DFT results

Calculations on Na3FeSc2Ir2O9 [P-6m2] with r²SCAN yield a conventional cell volume of 192.4 Å³ and a number of atoms in the cell of 17. With PET-MAD-S 1.6 (machine-learned potential), we obtain for Bi$_2$Sc$_6$SbSe$_3$ [C2/m] a unit cell volume of 558.7 Å³ and a number of formula units Z of 2. With r²SCAN, we obtain for Ruddlesden–Popper caesium tetrachlorocadmate [I4/mmm] a volume of the conventional unit cell (14 atoms) of 475.3 Å³ and a volume per atom of 33.95 Å³. With GGA-PBE, we obtain for Ti$_2$CsP$_2$ [I4/mmm] a cell volume V of 267.8 Å³ and a number of formula units Z of 2. With PET-MAD-S 1.6 (machine-learned potential), we obtain for ZrPdAgSn [F-43m] a volume of the conventional unit cell of 296.0 Å³, a number of atoms in the cell of 16 and a volume per atom of 18.50 Å³. Calculations on Sn$_3$Ca$_4$Te$_7$ [I4/mmm] with r2SCAN+rVV10 yield a cell volume of 895.4 Å³ and a number of formula units Z of 2. Calculations on AsInS$_2$ [R3m] with PET-OMAD-S (machine-learned potential) (remark: doubtful: it relaxed to a cell whose proportions differ from the given one's by over 8%) yield a cell volume (hexagonal axes) of 255.1 Å³ and a number of formula units Z of 3. Calculations on BeNa$_2$GeAs$_2$ [P3m1] with SCAN yield a volume of the unit cell of 127.3 Å³ and a number of formula units Z of 1. With GGA-PBE, we obtain for BeB$_2$CN$_4$ [I-4] a volume of the conventional unit cell of 96.80 Å³, a number of atoms in the cell of 16 and a volume per atom of 6.050 Å³. Calculations on trinickel aluminide (Ni$_3$Al) [Fm-3m] with DFT-LDA yield a unit cell volume (16 atoms) of 170.3 Å³ and a volume per atom of 10.64 Å³. With optB86b-vdW, we obtain for Sc4NO3 [Pm-3m] a unit cell volume (Z = 1) of 88.26 Å³. With PET-MAD-S 1.6 (machine-learned potential), we obtain for AlLiGe [F-43m] a cell volume V (12 atoms) of 212.9 Å³. Calculations on AuLaSb [P6$_3$mc] with AM05 yield a unit cell volume (6 atoms) of 158.8 Å³. Calculations on AlB2-type magnesium diboride [P6/mmm] with GGA-PBE yield a unit cell volume of 28.82 Å³ and a number of formula units Z of 1. With r²SCAN, we obtain for Fe$_7$V$_6$ [R-3m] a cell volume (hexagonal axes) of 480.5 Å³ and a number of atoms in the cell of 39. Calculations on aluminum orthoniobate (AlNbO$_4$) [P-4m2] with AM05 yield a conventional cell volume of 58.42 Å³ and a number of atoms in the cell of 6.